Calculated properties

formula  space group  case  method  remark  result  measured
Ag (001) on corundum-type Al2O3 (01−12)  -  -  r2SCAN+rVV10  this method failed a lab check: a work of adhesion's change between two substrates  work of separation 0.830 J/m²; work of adhesion (at most twice the metal's surface energy) 0.826 J/m²; contact angle 111 degrees  Ag on Al2O3 (α): work of adhesion = 0.435 J/m² (solid metal, hydrogen atmosphere, high temperature, contact angle)
Ta2CN  P-6m2  -  r²SCAN  -  density of states within about 0.4 eV of the Fermi level 0.496 states/eV per atom  -
SrTa3O6  Immm  -  r²SCAN  -  transmittance of daylight through a film 200 nm thick 4 %; plasmonic quality −ε1/ε2 at 555 nm 0.00; reflectance at 555 nm 16 %; contrast of the reflectance between polarisations at 555 nm 8 points  -
Nb3W2Mo  Cmmm  -  r²SCAN  -  formation energy -0.07 eV per atom  -
Ca2Pd4Ge3Bi  P-4m2  -  r²SCAN  -  plasma frequency 4.88 eV; rms Fermi velocity 6.70 ×10⁵ m/s; resistivity times mean free path 14.3 ×10⁻¹⁶ Ω m²; lowest plasma frequency 1.99 eV; highest plasma frequency 5.81 eV; resistivity times mean free path along best axis 10.1 ×10⁻¹⁶ Ω m²  -
Ba4Pt2AuZn  P-6m2  -  BLYP  -  calculated band gap 0.00 eV  -
chalcopyrite ZnGeSb2  -  +3% biaxial strain in the (001) plane, other dimensions held  GGA-PBEsol  -  energy relative to the unstrained cell 17.25 meV/atom; mean in-plane stress, positive in tension 3.061 GPa  -
Fe4Ir5Zn  P4/mmm  -  r²SCAN  -  resistivity times mean free path along worst axis 25.1 ×10⁻¹⁶ Ω m²  -